Calculated properties

compound	symmetry	method	result
Mg4Sc3S8	C2/m	r2SCAN	E_hull 61 meV/atom; atomization energy per atom 4.71 eV atom⁻¹; density of states at the Fermi energy 0.19 per eV per atom; Sommerfeld parameter γ from the bare DOS at EF 6.8 mJ/(mol K²); theoretical density 2.89 g cm⁻³
Y3MgRh2	P4/mmm	r2SCAN	E_hull 47 meV/atom; atomization energy per atom 4.78 eV atom⁻¹; density of states at the Fermi energy 0.56 per eV per atom; Sommerfeld parameter γ from the bare DOS at EF 7.98 mJ/(mol K²); theoretical density 6.08 g cm⁻³
BaSn5Te7	Cmcm	r2SCAN+rVV10	E_hull 26 meV/atom; atomization energy per atom 3.38 eV atom⁻¹; density of states at the Fermi energy 0.47 per eV per atom; Sommerfeld parameter γ from the bare DOS at EF 14.4 mJ/(mol K²); theoretical density 6.24 g cm⁻³; DFT+SOC formation energy -0.524 eV atom⁻¹
ScZnAlSn	Pmmm	r2SCAN	E_hull 58 meV/atom; atomization energy per atom 3.45 eV atom⁻¹; density of states at the Fermi energy 0.39 per eV per atom; Sommerfeld parameter γ from the bare DOS at EF 3.64 mJ/(mol K²); theoretical density 5.72 g cm⁻³; DFT+SOC formation energy -0.361 eV atom⁻¹
Ba3LaTi4O12	P4/mmm	r2SCAN+U	E_hull 2 meV/atom; density of states at the Fermi energy 0.15 per eV per atom; Sommerfeld parameter γ from the bare DOS at EF 7.0 mJ/(mol K²); theoretical density 6.14 g cm⁻³
Y2CrFe	R3m	r2SCAN	E_hull 227 meV/atom; atomization energy per atom 3.88 eV atom⁻¹; density of states at the Fermi energy 0.87 per eV per atom; Sommerfeld parameter γ from the bare DOS at EF 8.20 mJ/(mol K²); theoretical density 4.88 g cm⁻³
V3Mo3Fe	P21/m	r2SCAN	E_hull 102 meV/atom; atomization energy per atom 5.11 eV atom⁻¹; density of states at the Fermi energy 0.82 per eV per atom; Sommerfeld parameter γ from the bare DOS at EF 13.58 mJ/(mol K²); theoretical density 8.37 g cm⁻³
Pd8Ga2Bi	C2/m	r2SCAN	E_hull 20 meV/atom; atomization energy per atom 4.14 eV atom⁻¹; density of states at the Fermi energy 0.42 per eV per atom; Sommerfeld parameter γ from the bare DOS at EF 10.8 mJ/(mol K²); theoretical density 11.42 g cm⁻³; DFT+SOC formation energy -0.410 eV atom⁻¹